DFT results

With r2SCAN+U, we obtain for Sr2MoO4 (Immm) a unit-cell volume (14 atoms) of 200.1 Å³ and a volume per atom of 14.29 Å³.
Calculations on H<sub>2</sub>HfTeO<sub>6</sub> (#148) with PBE yield a unit-cell volume (hexagonal axes, 30 atoms) of 279.2 Å³ and a volume per atom of 9.306 Å³.